First-principles data

orthorhombic InYSr2S5 in Cmc2_1 / r²SCAN / wavenumber of the most intense infrared band: 192 cm⁻¹ / absolute infrared intensity of the most intense band: 660 km/mol / total infrared absorption intensity: 3860 km/mol / highest polar LO phonon frequency: 370 cm⁻¹
Na2ZnO2 in P21/c / r²SCAN / wavenumber of the most intense infrared band: 272 cm⁻¹ / absolute infrared intensity of the most intense band: 273 km/mol / total infrared absorption intensity: 1858 km/mol / highest polar LO phonon frequency: 595 cm⁻¹
cubic CoMnTiSi in F-43m / r²SCAN / wavenumber of the most intense infrared band: 296 cm⁻¹ / absolute infrared intensity of the most intense band: 3395 km/mol / total infrared absorption intensity: 6512 km/mol / highest polar LO phonon frequency: 431 cm⁻¹
Ba2Cu2SeSF2 in P4mm / r²SCAN / wavenumber of the most intense infrared band: 124 cm⁻¹ / absolute infrared intensity of the most intense band: 479 km/mol / total infrared absorption intensity: 2023 km/mol / highest polar LO phonon frequency: 365 cm⁻¹
cubic AlIn7P8 in F-43m / r2SCAN+rVV10 and r2SCAN / wavenumber of the most intense infrared band: 305 cm⁻¹ / absolute infrared intensity of the most intense band: 3949 km/mol / total infrared absorption intensity: 6480 km/mol / highest polar LO phonon frequency: 398 cm⁻¹
monoclinic VInF4 in C2/c / r2SCAN+U and HSE06 / wavenumber of the most intense infrared band: 489 cm⁻¹ / absolute infrared intensity of the most intense band: 651 km/mol / total infrared absorption intensity: 2553 km/mol / highest polar LO phonon frequency: 631 cm⁻¹
triclinic AuPtF6 in P-1 / r2SCAN and HSE06 / wavenumber of the most intense infrared band: 542 cm⁻¹ / absolute infrared intensity of the most intense band: 543 km/mol / total infrared absorption intensity: 1714 km/mol / highest polar LO phonon frequency: 643 cm⁻¹
tetragonal Y2VO8P in I-4m2 / r²SCAN / wavenumber of the most intense infrared band: 835 cm⁻¹ / absolute infrared intensity of the most intense band: 3285 km/mol / total infrared absorption intensity: 10733 km/mol / highest polar LO phonon frequency: 1104 cm⁻¹
struvite-type TlMgAsO4·6H2O / r2SCAN+rVV10 and r2SCAN / wavenumber of the most intense infrared band: 3113 cm⁻¹ / absolute infrared intensity of the most intense band: 5390 km/mol / total infrared absorption intensity: 36716 km/mol / highest polar LO phonon frequency: 3539 cm⁻¹
monoclinic ErNaO2 in C2/c / r²SCAN / wavenumber of the most intense infrared band: 294 cm⁻¹ / absolute infrared intensity of the most intense band: 736 km/mol / total infrared absorption intensity: 2478 km/mol / highest polar LO phonon frequency: 594 cm⁻¹
monoclinic BiSb3Te6 in Cm / r2SCAN+rVV10 and r2SCAN / wavenumber of the most intense infrared band: 60 cm⁻¹ / absolute infrared intensity of the most intense band: 1871 km/mol / total infrared absorption intensity: 7815 km/mol / highest polar LO phonon frequency: 168 cm⁻¹
tetragonal GaNi2Zr2Sb in I-42d / r²SCAN / wavenumber of the most intense infrared band: 232 cm⁻¹ / absolute infrared intensity of the most intense band: 676 km/mol / total infrared absorption intensity: 1863 km/mol / highest polar LO phonon frequency: 267 cm⁻¹
A-site-ordered spinel Cr4InCuSe8 / r2SCAN+U and HSE06 / wavenumber of the most intense infrared band: 265 cm⁻¹ / absolute infrared intensity of the most intense band: 1529 km/mol / total infrared absorption intensity: 1872 km/mol / highest polar LO phonon frequency: 288 cm⁻¹
Al2TiBr8 in C2/c / r2SCAN+U+rVV10 and HSE06 / wavenumber of the most intense infrared band: 381 cm⁻¹ / absolute infrared intensity of the most intense band: 527 km/mol / total infrared absorption intensity: 1724 km/mol / highest polar LO phonon frequency: 459 cm⁻¹
monoclinic In2Ba7Se6F8 in C2/m / r²SCAN / wavenumber of the most intense infrared band: 228 cm⁻¹ / absolute infrared intensity of the most intense band: 748 km/mol / total infrared absorption intensity: 5520 km/mol / highest polar LO phonon frequency: 315 cm⁻¹
AgMgScF6 in P-31c / r²SCAN / wavenumber of the most intense infrared band: 414 cm⁻¹ / absolute infrared intensity of the most intense band: 1471 km/mol / total infrared absorption intensity: 2691 km/mol / highest polar LO phonon frequency: 582 cm⁻¹